## a-As44Ge22Se34
r²SCAN+rVV10 results
remark: a learned potential made the glass
mean Born effective charge of arsenic: 0.16 e
mean Born effective charge of germanium: 2.00 e
mean Born effective charge of selenium: -1.51 e

## a-Si0.65B0.35O0.644N0.787
r²SCAN+rVV10 results
remark: a learned potential made the glass
mean Born effective charge of boron: 2.08 e
mean Born effective charge of nitrogen: -2.12 e
mean Born effective charge of oxygen: -1.80 e
mean Born effective charge of silicon: 3.25 e

## amorphous 40.8Al2O3–49.3SiO2–9.9BaO (mol%)
r²SCAN+rVV10 results
remark: a learned potential made the glass
mean Born effective charge of aluminum: 2.71 e
mean Born effective charge of barium: 2.64 e
mean Born effective charge of oxygen: -1.75 e
mean Born effective charge of silicon: 3.14 e

## a-Ge50Si11S39
r²SCAN+rVV10 results
remark: a learned potential made the glass
mean Born effective charge of germanium: 0.83 e
mean Born effective charge of sulfur: -1.82 e
mean Born effective charge of silicon: 2.76 e